First-principles data

crystal	space group	method	shortest Rh–Rh distance [Å]	nearest-neighbour Ni–Rh distance [Å]	nearest-neighbour Rh–Pt distance [Å]
NiRh6Pt	C2/m, No. 12	r²SCAN	2.61	2.63	2.69